Simulation summary

Crystal; Symmetry; System; Functional; Remark; Result
Mo1 S1 Se1; -; nanosheet; r2SCAN+rVV10; doubtful; ionization energy 6.22 eV
LiBiO3; R-3c; (11-20) surface, 10.8 Å film; HSE06@PBE; -; surface ionization energy 8.71 eV